Simulation summary

Mg5Au6Al (space group Immm, No. 71); r2SCAN meta-GGA; unscreened Drude plasma frequency ħω_p 7.75 eV; smallest principal value of unscreened ħω_p 7.28 eV; lowest bulk plasmon energy 14.83 eV; plasmonic figure of merit −ε′/ε″ at 633 nm 1.8; opaque-surface solar absorptance α_sol 16 %; luminous transmittance T_lum for a 10 nm thin film 20 %
SbTe3 (space group Pmmm, No. 47); r2SCAN+rVV10; unscreened Drude plasma frequency ħω_p 8.10 eV; smallest principal value of unscreened ħω_p 6.58 eV; lowest bulk plasmon energy 5.32 eV; plasmonic figure of merit −ε′/ε″ at 633 nm 2.7; opaque-surface solar absorptance α_sol 11 %; luminous transmittance T_lum for a 10 nm thin film 22 %
Sr2PdPt3Ge4 (space group P-4m2, No. 115); r2SCAN meta-GGA; unscreened Drude plasma frequency ħω_p 4.62 eV; smallest principal value of unscreened ħω_p 2.83 eV; lowest bulk plasmon energy 13.22 eV; plasmonic figure of merit −ε′/ε″ at 633 nm 0.90; opaque-surface solar absorptance α_sol 35 %; luminous transmittance T_lum for a 10 nm thin film 40 %
Ba2NiZn3Ge4 (space group P-4m2, No. 115); r2SCAN meta-GGA; unscreened Drude plasma frequency ħω_p 4.19 eV; smallest principal value of unscreened ħω_p 2.59 eV; lowest bulk plasmon energy 12.33 eV; opaque-surface solar absorptance α_sol 41 %; luminous transmittance T_lum for a 10 nm thin film 27 %; spectral extent of optical hyperbolicity 0.00 eV
Au2ZnSb (space group R-3m, No. 166); r2SCAN meta-GGA; unscreened Drude plasma frequency ħω_p 8.12 eV; smallest principal value of unscreened ħω_p 7.62 eV; lowest bulk plasmon energy 9.44 eV; plasmonic figure of merit −ε′/ε″ at 633 nm 1.1; opaque-surface solar absorptance α_sol 19 %; luminous transmittance T_lum for a 10 nm thin film 18 %
ScNb (space group P21/m, No. 11); r2SCAN meta-GGA; unscreened Drude plasma frequency ħω_p 3.07 eV; smallest principal value of unscreened ħω_p 2.54 eV; lowest bulk plasmon energy 8.88 eV; opaque-surface solar absorptance α_sol 38 %; luminous transmittance T_lum for a 10 nm thin film 15 %; spectral extent of optical hyperbolicity 0.00 eV
NbIr4Zn3 (space group P4/mmm, No. 123); r2SCAN meta-GGA; unscreened Drude plasma frequency ħω_p 4.64 eV; smallest principal value of unscreened ħω_p 4.42 eV; lowest bulk plasmon energy 16.84 eV; opaque-surface solar absorptance α_sol 47 %; luminous transmittance T_lum for a 10 nm thin film 18 %; spectral extent of optical hyperbolicity 0.00 eV
ZrTi4N (space group C2/c, No. 15); r2SCAN meta-GGA; unscreened Drude plasma frequency ħω_p 1.74 eV; smallest principal value of unscreened ħω_p 1.47 eV; lowest bulk plasmon energy 16.44 eV; opaque-surface solar absorptance α_sol 41 %; luminous transmittance T_lum for a 10 nm thin film 20 %; spectral extent of optical hyperbolicity 0.00 eV
TaVB4 (space group Immm, No. 71); r2SCAN meta-GGA; unscreened Drude plasma frequency ħω_p 4.84 eV; plasmonic figure of merit −ε′/ε″ at 633 nm 0.81; opaque-surface solar absorptance α_sol 32 %; luminous transmittance T_lum for a 10 nm thin film 27 %; average interband contribution to Im(ε) in the 800–2500 nm range 67
YPt2GaGe (space group P4/nmm); r2SCAN meta-GGA; unscreened Drude plasma frequency ħω_p 4.80 eV; smallest principal value of unscreened ħω_p 3.62 eV; lowest bulk plasmon energy 15.33 eV; plasmonic figure of merit −ε′/ε″ at 633 nm 0.56; opaque-surface solar absorptance α_sol 40 %; luminous transmittance T_lum for a 10 nm thin film 44 %
Fe2Co3Ge (space group P-3m1); r2SCAN meta-GGA; unscreened Drude plasma frequency ħω_p 5.77 eV; smallest principal value of unscreened ħω_p 5.61 eV; lowest bulk plasmon energy 17.43 eV; plasmonic figure of merit −ε′/ε″ at 633 nm 0.20; opaque-surface solar absorptance α_sol 42 %; luminous transmittance T_lum for a 10 nm thin film 22 %
Tl4PoSe5 (space group I4/m, No. 87); r2SCAN+rVV10; unscreened Drude plasma frequency ħω_p 3.77 eV; smallest principal value of unscreened ħω_p 2.88 eV; lowest bulk plasmon energy 13.96 eV; plasmonic figure of merit −ε′/ε″ at 633 nm 0.10; opaque-surface solar absorptance α_sol 41 %; luminous transmittance T_lum for a 10 nm thin film 22 %